Computed values

half-Heusler PdZrGe; r²SCAN; cell volume 231.0 Å³; number of atoms in the cell 12
BiCuTe2 (R3m); AM05; cell volume V (hexagonal axes, 12 atoms) 393.3 Å³